Calculated properties

Task: estimate the r2SCAN result for intermetallic NbV (Pm-3m).
Answer: states at the Fermi level per eV per atom of its element (Nb 4d) 1.25 and states at the Fermi level per eV per atom of its element (V 3d) 1.49

Q: What does r2SCAN give for intermetallic BaGa4 (I4/mmm)?
A: The states at the Fermi level per eV per atom of its element (Ba 5d) is 0.18, the states at the Fermi level per eV per atom of its element (Ga 4s) is 0.040 and the states at the Fermi level per eV per atom of its element (Ga 4p) is 0.21.

Q: What does r2SCAN give for intermetallic La2CuAg (Amm2)?
A: The states at the Fermi level per eV per atom of its element (La 5d) is 1.18, the states at the Fermi level per eV per atom of its element (La 4f) is 0.12, the states at the Fermi level per eV per atom of its element (Cu 3d) is 0.067 and the states at the Fermi level per eV per atom of its element (Ag 4d) is 0.042.

Task: estimate the r2SCAN result for Sc6MnGa5 (Immm).
Answer: states at the Fermi level per eV per atom of its element (Sc 3d) 0.81, states at the Fermi level per eV per atom of its element (Mn 3d) 1.33, states at the Fermi level per eV per atom of its element (Ga 4s) 0.025 and states at the Fermi level per eV per atom of its element (Ga 4p) 0.24

Task: estimate the r2SCAN result for Ir3PtCu2B3 (Amm2).
Answer: states at the Fermi level per eV per atom of its element (Ir 5d) 0.29, states at the Fermi level per eV per atom of its element (Pt 5d) 0.24, states at the Fermi level per eV per atom of its element (Cu 3d) 0.11 and states at the Fermi level per eV per atom of its element (B 2p) 0.11

Task: estimate the r2SCAN result for intermetallic Ir3Zn2Ga2 (R-3m).
Answer: states at the Fermi level per eV per atom of its element (Ir 5d) 0.59, states at the Fermi level per eV per atom of its element (Zn 3d) 0.021, states at the Fermi level per eV per atom of its element (Ga 4s) 0.041 and states at the Fermi level per eV per atom of its element (Ga 4p) 0.22

Task: estimate the r2SCAN result for intermetallic Y5Au4Zn (P4/mmm).
Answer: states at the Fermi level per eV per atom of its element (Y 4d) 0.68, states at the Fermi level per eV per atom of its element (Au 5d) 0.076 and states at the Fermi level per eV per atom of its element (Zn 3d) 0.012

Task: estimate the r2SCAN result for ZrMoFe4 (F-43m).
Answer: states at the Fermi level per eV per atom of its element (Zr 4d) 0.58, states at the Fermi level per eV per atom of its element (Mo 4d) 1.63 and states at the Fermi level per eV per atom of its element (Fe 3d) 0.50

Q: What does r2SCAN give for ScTi3N4 (Cmmm)?
A: The states at the Fermi level per eV per atom of its element (Sc 3d) is 0.23, the states at the Fermi level per eV per atom of its element (Ti 3d) is 0.79 and the states at the Fermi level per eV per atom of its element (N 2p) is 0.095.

Task: estimate the r2SCAN result for CuIn4SbS8 (R3m).
Answer: states at the Fermi level per eV per atom of its element (Cu 3d) 0.025, states at the Fermi level per eV per atom of its element (In 5s) 0.001, states at the Fermi level per eV per atom of its element (In 5p) 0.001, states at the Fermi level per eV per atom of its element (Sb 5s) 0.045, states at the Fermi level per eV per atom of its element (Sb 5p) 0.005 and states at the Fermi level per eV per atom of its element (S 3p) 0.020

Q: What does r2SCAN give for scandium magnesium oxide (Sc3MgO) (Cm)?
A: The states at the Fermi level per eV per atom of its element (Sc 3d) is 0.89 and the states at the Fermi level per eV per atom of its element (O 2p) is 0.036.

Task: estimate the r2SCAN result for intermetallic Cr2PdPt9 (P4/mmm).
Answer: states at the Fermi level per eV per atom of its element (Cr 3d) 1.46, states at the Fermi level per eV per atom of its element (Pd 4d) 0.94 and states at the Fermi level per eV per atom of its element (Pt 5d) 1.21

Q: What does r2SCAN give for silver fluoride (Ag2F5) (C2/c)?
A: The states at the Fermi level per eV per atom of its element (Ag 4d) is 0.53 and the states at the Fermi level per eV per atom of its element (F 2p) is 0.19.

Q: What does r2SCAN give for ZrFeIr (Imma)?
A: The states at the Fermi level per eV per atom of its element (Zr 4d) is 0.50, the states at the Fermi level per eV per atom of its element (Fe 3d) is 0.48 and the states at the Fermi level per eV per atom of its element (Ir 5d) is 0.30.

Q: What does r2SCAN+rVV10 give for barium gallium bismuth arsenide (Ba2GaBiAs) (P21/m)?
A: The states at the Fermi level per eV per atom of its element (Ba 5d) is 0.43, the states at the Fermi level per eV per atom of its element (Ga 4s) is 0.13, the states at the Fermi level per eV per atom of its element (Ga 4p) is 0.50, the states at the Fermi level per eV per atom of its element (Bi 6s) is 0.042, the states at the Fermi level per eV per atom of its element (Bi 6p) is 0.35 and the states at the Fermi level per eV per atom of its element (As 4s) is 0.006.

Q: What does r2SCAN give for intermetallic FeAl (Cm)?
A: The states at the Fermi level per eV per atom of its element (Fe 3d) is 0.46 and the states at the Fermi level per eV per atom of its element (Al 3p) is 0.17.

Task: estimate the r2SCAN result for cobalt gallium germanide (CoGaGe) (P4/nmm).
Answer: states at the Fermi level per eV per atom of its element (Co 3d) 0.46, states at the Fermi level per eV per atom of its element (Ga 4s) 0.022, states at the Fermi level per eV per atom of its element (Ga 4p) 0.16, states at the Fermi level per eV per atom of its element (Ge 4s) 0.026 and states at the Fermi level per eV per atom of its element (Ge 4p) 0.20

Q: What does r2SCAN give for NbNiSn (F-43m)?
A: The states at the Fermi level per eV per atom of its element (Nb 4d) is 2.20, the states at the Fermi level per eV per atom of its element (Ni 3d) is 0.90, the states at the Fermi level per eV per atom of its element (Sn 5s) is 0.017 and the states at the Fermi level per eV per atom of its element (Sn 5p) is 0.18.

Q: What does r2SCAN give for intermetallic Sc2Mg3 (P4/mmm)?
A: The states at the Fermi level per eV per atom of its element (Sc 3d) is 1.08.

Task: estimate the r2SCAN result for intermetallic Zr8Sn (I4/mmm).
Answer: states at the Fermi level per eV per atom of its element (Zr 4d) 0.97, states at the Fermi level per eV per atom of its element (Sn 5s) 0.054 and states at the Fermi level per eV per atom of its element (Sn 5p) 0.19

Task: estimate the r2SCAN result for GdAg2 (I4/mmm).
Answer: states at the Fermi level per eV per atom of its element (Gd 5d) 0.61, states at the Fermi level per eV per atom of its element (Gd 4f) 0.033 and states at the Fermi level per eV per atom of its element (Ag 4d) 0.025

Q: What does r2SCAN give for strontium iridium oxide (Sr2Ir2O7) (Fd-3m)?
A: The states at the Fermi level per eV per atom of its element (Sr 4d) is 0.067, the states at the Fermi level per eV per atom of its element (Ir 5d) is 1.04 and the states at the Fermi level per eV per atom of its element (O 2p) is 0.50.

Q: What does r2SCAN give for CoRuAlGe (F-43m)?
A: The states at the Fermi level per eV per atom of its element (Co 3d) is 0.36, the states at the Fermi level per eV per atom of its element (Ru 4d) is 0.41, the states at the Fermi level per eV per atom of its element (Al 3p) is 0.080, the states at the Fermi level per eV per atom of its element (Ge 4s) is 0.059 and the states at the Fermi level per eV per atom of its element (Ge 4p) is 0.11.

Q: What does r2SCAN give for sodium tantalum vanadium selenide (Na2TaVSe4) (P-6m2)?
A: The states at the Fermi level per eV per atom of its element (Ta 5d) is 0.54, the states at the Fermi level per eV per atom of its element (V 3d) is 0.54 and the states at the Fermi level per eV per atom of its element (Se 4p) is 0.057.